Simulation summary

hybrid DFT (HSE06) gives monoclinic Ag₂Au₄In [Cm] a unit cell volume of 253.0 Å³ and a number of atoms in the cell of 14. DFT (PBE) predicts that Cr6RuIrN2 [P4/mmm] has a unit cell volume (Z = 1) of 110.5 Å³. DFT (PBE) gives monoclinic La₂UBi₃ [C2/m] a unit cell volume (24 atoms) of 848.9 Å³. HSE12 gives tetragonal HfVGe [P4/nmm] a unit cell volume of 97.88 Å³ and a number of atoms in the cell of 6. DFT (LDA) predicts that orthorhombic TaNb₂Au₆Ga₃ [Cmmm] has a unit cell volume of 392.3 Å³ and a number of formula units Z of 2. r2SCAN+rVV10 predicts that monoclinic MnNb₂S₄ [Cc] has a unit cell volume (Z = 4) of 492.8 Å³. r2SCAN+U predicts that V3As4O15 [Cm] has a unit cell volume of 579.9 Å³, a number of atoms in the cell of 44 and a volume per atom of 13.18 Å³. DFT (PBE) gives orthorhombic NaAsF₄ [Cmmm] a unit cell volume of 182.4 Å³ and a number of atoms in the cell of 12. DFT (r2SCAN) gives rhombohedral GdSc₃O₆ [R3̄m] a unit cell volume (hexagonal axes) of 369.3 Å³, a number of formula units Z of 3 and a volume per atom of 12.31 Å³. PBE+D3(BJ) gives orthorhombic BiSeBr [Pnma] a unit cell volume (12 atoms) of 350.4 Å³. DFT (LDA) predicts that monoclinic SnH₄ [C2/c] (remark: doubtful: it relaxed to a cell whose proportions differ from the given one's by over 8%) has a unit cell volume (Z = 4) of 250.6 Å³. r2SCAN-L gives CsScO2 [P4/nmm] a unit cell volume (8 atoms) of 153.9 Å³. DFT (r2SCAN) gives tetragonal ThOs₂Ge₂ [P4/nmm] a unit cell volume (10 atoms) of 184.5 Å³. MACE-MPA-0 (machine-learned potential) predicts that tetragonal Ni₅Co₂Sn [I4/mmm] has a unit cell volume of 192.1 Å³, a number of formula units Z of 2 and a volume per atom of 12.01 Å³. DFT (PBEsol) gives tetragonal B₄Si₄Ge₄AsP₃ [P4̄] a unit cell volume of 258.0 Å³ and a number of atoms in the cell of 16. DFT (r2SCAN) gives hexagonal Y₂Rh₉B₆ [P6/mmm] a unit cell volume of 228.8 Å³ and a number of formula units Z of 1. rev-vdW-DF2 gives orthorhombic ZrBi [Cmcm] a unit cell volume of 602.2 Å³ and a number of formula units Z of 12. DFT (r2SCAN) predicts that tetragonal Zr₅Zn₄Al [P4/mmm] has a unit cell volume of 185.5 Å³ and a number of formula units Z of 1. PET-OMAD-S (machine-learned potential) predicts that cubic Cu₃PtCd₈ [Pm3̄m] has a unit cell volume (Z = 1) of 239.9 Å³. DFT (PBEsol) predicts that tetragonal YbRu₂Si₂ [I4/mmm] has a unit cell volume of 162.4 Å³ and a number of formula units Z of 2. hybrid DFT (HSE06) gives tetragonal WRuCo₂ [P4/mmm] a unit cell volume of 48.37 Å³ and a number of atoms in the cell of 4. MACE-MPA-0+D3(BJ) (machine-learned potential) predicts that Be2HgZnSe4 [Cm] has a unit cell volume (16 atoms) of 337.3 Å³. MACE-MPA-0 (machine-learned potential) gives trigonal SrRu₂O₆ [P3̄1m] a unit cell volume (Z = 1) of 131.0 Å³ and a volume per atom of 14.55 Å³. DFT (r2SCAN) predicts that orthorhombic Ta₄GaTe₂Se₂S₄ [Imm2] has a unit cell volume of 597.1 Å³ and a number of formula units Z of 2.